When MoAu3P2 (space group Pccm) is calculated with r²SCAN+rVV10, the volume of the unit cell (24 atoms) is 433.0 Å³.
We ran r²SCAN+SOC on NbZnGa (space group P4/nmm) and found that its volume of the unit cell is 93.16 Å³ and its number of atoms in the cell is 6.
We ran r²SCAN+rVV10 on Cs₆Ta₅ReOCl₄F₃₀ (space group P1) and found that its volume of the unit cell is 898.2 Å³, its number of atoms in the cell is 47 and its volume per atom is 19.11 Å³.
When RaCaSe₂ (space group R3̄m) is calculated with HSE06, the volume of the unit cell (hexagonal axes, 12 atoms) is 390.9 Å³.
We ran GFN1-xTB (tight binding) on GaAl₂As₃ (space group P3m1) and found that its volume of the unit cell is 134.6 Å³ and its number of atoms in the cell is 6.
When LuNi₂B₂C (space group I4/mmm) is calculated with PET-OMat-S (machine-learned potential), the volume of the unit cell is 126.3 Å³ and the number of formula units Z is 2.
When Ga₄GeSb₂Te (space group I4̄2m) is calculated with PBEsol, the volume of the unit cell is 438.5 Å³ and the number of atoms in the cell is 16.
We ran PBEsol on SnGeSe₄ (space group P4̄2c) and found that its volume of the unit cell is 337.4 Å³, its number of formula units Z is 2 and its volume per atom is 28.12 Å³.
We ran r2SCAN on Fe₂Al₅Ge₃ (space group R3̄m) and found that its volume of the unit cell (hexagonal axes) is 513.0 Å³ and its number of atoms in the cell is 30.
We ran PBEsol on PtAl₃ (space group P2₁/m) and found that its volume of the unit cell is 124.1 Å³, its number of formula units Z is 2 and its volume per atom is 15.51 Å³.
When Cd₂SSe (space group P4̄m2) is calculated with PBEsol, the volume of the unit cell (4 atoms) is 105.9 Å³.
We ran LDA on Mo₆SiGe (space group Pm3̄) and found that its volume of the unit cell (8 atoms) is 114.2 Å³ and its volume per atom is 14.27 Å³.
We ran r2SCAN on B2 KBr and found that its volume of the unit cell is 62.79 Å³ and its number of atoms in the cell is 2.
When orthorhombic LaGaO₃ is calculated with SevenNet-l3i5 (machine-learned potential), the volume of the unit cell is 244.6 Å³ and the number of formula units Z is 4.
We ran r2SCAN on Ni₄Au (space group R3̄m) and found that its volume of the unit cell (hexagonal axes) is 184.0 Å³ and its number of atoms in the cell is 15.
When AlB₄N₅ (space group R3m) is calculated with r2SCAN, the volume of the unit cell (hexagonal axes, 30 atoms) is 202.7 Å³.